First-principles data

According to DFT-PBEsol, YScGa2N4 (P4mm) has a cell volume of 90.97 Å³, a number of atoms in the cell of 8 and a volume per atom of 11.37 Å³.

At the r2SCAN+rVV10 level, CuInUTe3 (Cmcm) shows a cell volume of 719.0 Å³, a number of atoms in the cell of 24 and a volume per atom of 29.96 Å³.

According to DFT-HSE06, Ba2PoTe (P4/mmm) has a cell volume of 180.1 Å³ and a number of atoms in the cell of 4.

At the PET-OMAD-S (machine-learned potential) level, Zr4N3 (Cmmm) shows a cell volume (14 atoms) of 189.5 Å³.

At the r2SCAN+rVV10 level, PdGaF6 (C2/m) shows a cell volume (16 atoms) of 194.7 Å³.

According to r2SCAN+rVV10, Zn2SiSe4 (I-4) has a cell volume (14 atoms) of 319.5 Å³.

At the r2SCAN+rVV10 level, NaZn2InCl6 (C2/c) shows a cell volume of 1076 Å³, a number of formula units Z of 4 and a volume per atom of 26.90 Å³.

According to DFT-PBEsol, Ga2GeSe (I-42d) has a cell volume (Z = 4) of 377.7 Å³.

According to GFN1-xTB (tight binding), AlB3P4 (Imm2) (remark: doubtful: it relaxed to a cell whose proportions differ from the given one's by over 8%) has a cell volume (16 atoms) of 306.8 Å³.

According to DFT-PBEsol, Ti3MoC3N (Cm) has a cell volume of 156.6 Å³, a number of formula units Z of 2 and a volume per atom of 9.785 Å³.

At the BEEF-vdW level, Mo2SSe2Te (P3m1) shows a cell volume of 134.6 Å³ and a number of atoms in the cell of 6.

According to N12, Pb2Sn2SeSTe2 (Pm) has a cell volume of 239.2 Å³ and a number of formula units Z of 1.